| Compound | Space group | Method | Result |
|---|---|---|---|
| AgAuS2 | C2/m | r2SCAN meta-GGA | unit cell volume 168.9 Å³; number of atoms in the cell 8 |
| BInN2 | Pmm2 | r2SCAN+D3(BJ) | cell volume (16 atoms) 215.2 Å³; volume per atom 13.45 Å³ |
| BaF6Mg2 | P4/mmm | r2SCAN meta-GGA | volume of the unit cell (9 atoms) 129.8 Å³; volume per atom 14.42 Å³ |
| GePt4Si3 | P21/m | SevenNet-0 (machine-learned potential) | cell volume 253.5 Å³; number of atoms in the cell 16 |
| SrLa2Re4O12 | R3 | HSE06 hybrid DFT | cell volume (hexagonal axes, 171 atoms) 2298 Å³; volume per atom 13.44 Å³ |
| AsGe2HgP3Zn | P1 | DFT-LDA | unit cell volume 169.7 Å³; number of formula units Z 1 |
| AgCu7 | Fm-3m | PET-OMat-S (machine-learned potential) | unit cell volume 403.3 Å³; number of formula units Z 4 |
| In2Al4N3As3 | P3m1 | r2SCAN+rVV10+SOC | unit-cell volume (12 atoms) 211.5 Å³ |